W$_{3}$Al in contact with a-ZrO$_{2}$
functional: DFT-r2SCAN
remark: a learned potential made the glass
separated-electrode WF: 4.183 eV
unrelaxed W$_{ad}$: 2.587 J m-2

W$_{3}$Au in contact with a-Al$_{2}$O$_{3}$
functional: DFT-r2SCAN
remark: a learned potential made the glass
separated-electrode WF: 4.449 eV
unrelaxed W$_{ad}$: 1.417 J m-2